First-principles data

Within r2SCAN, orthorhombic Mo<sub>5</sub>TeO<sub>16</sub> is found to have a modulus of elasticity in shear of 51 GPa and a modulus of elasticity of 125 GPa.
Within PBEsol+DMFT, LaPdNiZn [R3m] is found to have a maximum PM-phase persistent d-shell moment of 0.067 μB, a largest instantaneous d-shell magnetic moment of 0.957 μB and an effective mass enhancement of 1.161.
Holes in Y2(CN2)3 [R-3c] was studied in r²SCAN + spin-orbit coupling, where its S at carrier concentration 1e+18 cm⁻³ and T = 300 K equals 775 μV/K, its S at carrier concentration 1e+19 cm⁻³ and T = 300 K equals 576 μV/K, its S at carrier concentration 1e+20 cm⁻³ and T = 300 K equals 378 μV/K and its S at carrier concentration 1e+21 cm⁻³ and T = 300 K equals 182 μV/K.
Within PET-OMat-S (machine-learned potential), Co<sub>2</sub>HfSi<sub>2</sub> [I4/mmm] (-2% biaxial strain in the (110) plane) is found to have a lowest zone-center optical phonon frequency (negative if imaginary) of 128.3 1/cm.